First-principles data

Calculations on Ba2ZnAs2 [Cmc21] (at 300 K) with r²SCAN+rVV10 yield a cubic forces at classical thermal displacements percent of harmonic of 20, a four phonon percent of heat carrying phonons scattering of 5 and a tunnelling percent of conductivity of 6.